DFT results

monoclinic ordered CuCd0.5Zn0.5O2 (space group No. 6) by r2SCAN => unit-cell volume (8 atoms) 100.7 Å³
orthorhombic TaNiGe2Si2 (space group No. 22) by PBE => unit-cell volume 359.5 Å³, number of atoms in the cell 24, volume per atom 14.98 Å³
InScZnO4 (space group R3m) by MACE-MPA-0 (machine-learned potential) => unit-cell volume (hexagonal axes, 21 atoms) 275.0 Å³
monoclinic LuCdF5 (space group No. 14) by PBE0 => unit-cell volume (28 atoms) 352.8 Å³
tetragonal MgSn3N4 (space group No. 139) by PBEsol => unit-cell volume (Z = 2) 203.1 Å³
monoclinic Ba2GeN (space group No. 14) by r2SCAN+rVV10 => unit-cell volume 937.9 Å³, number of atoms in the cell 32
CoAl35As36 (space group P-3m1) by r2SCAN => unit-cell volume 1293 Å³, number of formula units Z 1, volume per atom 17.96 Å³
orthorhombic GaB3Sb2P2 (space group No. 35) by PBEsol => unit-cell volume 265.8 Å³, number of atoms in the cell 16
monoclinic Ag2HgSnSe3S (space group No. 8) by r2SCAN+rVV10 => unit-cell volume 426.1 Å³, number of formula units Z 2
tetragonal Cu2CdTiSe4 (space group No. 121) by SevenNet-l3i5 (machine-learned potential) => unit-cell volume 387.7 Å³, number of formula units Z 2
monoclinic CaNi3As2 (space group No. 12) by r2SCAN => unit-cell volume (Z = 6) 534.6 Å³
hexagonal Ti4InPbN2 (space group No. 187) by r2SCAN => unit-cell volume 119.0 Å³, number of atoms in the cell 8, volume per atom 14.88 Å³
monoclinic InGa3O6 (space group No. 8) by PBE => unit-cell volume 247.4 Å³, number of formula units Z 2
AgCu2PS4 (space group I-42m) by PET-OMAD-S+D3(BJ) (machine-learned potential) => unit-cell volume 276.5 Å³, number of atoms in the cell 16
orthorhombic CsPtH2 (space group No. 63) by PET-MAD-S 1.6 (machine-learned potential) => unit-cell volume (16 atoms) 362.4 Å³
orthorhombic CsDy2CuS4 (space group No. 63) by r2SCAN => unit-cell volume 774.4 Å³, number of formula units Z 4
orthorhombic La3Pd (space group No. 63) by r2SCAN => unit-cell volume (16 atoms) 511.5 Å³
cubic CrFe3 (space group No. 221) by r2SCAN => unit-cell volume 47.76 Å³, number of formula units Z 1, volume per atom 11.94 Å³
GeSc2Te4 (space group I-4m2) by PET-OMAD-S (machine-learned potential) => unit-cell volume (Z = 2) 391.7 Å³
tetragonal AuCu2Ag (space group No. 123) by HSE12s => unit-cell volume (4 atoms) 59.89 Å³
SiGe2 (space group P6222) by r2SCAN => unit-cell volume 159.8 Å³, number of formula units Z 3
rhombohedral MgPbSSe (space group No. 160) by PET-MAD-S 1.6 (machine-learned potential) => unit-cell volume (hexagonal axes, 12 atoms) 281.3 Å³, volume per atom 23.44 Å³
monoclinic Ti4Si2SnPb (space group No. 10) by MACE-MPA-0 (machine-learned potential) => unit-cell volume 151.5 Å³, number of formula units Z 1
orthorhombic Gd2NiZn3 (space group No. 25) by r2SCAN => unit-cell volume 117.7 Å³, number of formula units Z 1, volume per atom 19.61 Å³
tetragonal Tl3GeF7 (space group No. 127) by PET-MAD-S 1.6 (machine-learned potential) => unit-cell volume (22 atoms) 375.8 Å³
hexagonal Li3Nb7O19 (space group No. 176) by r2SCANh => unit-cell volume 667.0 Å³, number of atoms in the cell 58
ferroelectric LiNbO3 (space group No. 161) by PBE => unit-cell volume (hexagonal axes, Z = 6) 326.9 Å³
hexagonal Cu3V2Sb4 (space group No. 194) by r2SCAN => unit-cell volume (Z = 2) 330.5 Å³
NiPtPd8Bi2 (space group C2/m) by MACE-MPA-0 (machine-learned potential) => unit-cell volume (24 atoms) 396.7 Å³
cubic MgRuCuGa (space group No. 216) by r2SCAN => unit-cell volume (16 atoms) 220.2 Å³, volume per atom 13.76 Å³
HfZrGe2O8 (space group I-4m2) by r2SCAN => unit-cell volume (24 atoms) 280.6 Å³
rocksalt LaO by PBE => unit-cell volume 137.3 Å³, number of formula units Z 4